Compound  Symmetry  Method  Calculated smallest direct gap from G0W0 with spin-orbit coupling [eV]  Calculated Eg,dir − Eg (G0W0+SOC) [eV]
tetragonal VLiK2O4  I-4  G₀W₀@r2SCAN  6.95  0.07